DFT results

[PET-MAD-S 1.6 (machine-learned potential)] Ba4ZnCd in P2/m: volume per atom = 44.9 Å^3/atom
[HSE06] tetragonal tungsten iron scandium nitride WFe₂ScN in No. 123: net magnetic moment μ = 0.07 μ_B/atom
[r²SCAN+rVV10] tetragonal cesium rubidium strontium bromide Cs₂RbSr₂Br₇ in No. 139: shortest Sr–Br distance = 2.94 Å, shortest Cs–Br distance = 3.51 Å, shortest Rb–Br distance = 4.04 Å
[HSE03] tetragonal Cu-Ir-Hg compound Cu₂IrHg in No. 123: lowest Γ-point phonon frequency excluding acoustic modes (imaginary reported as negative) = 98.36 cm^-1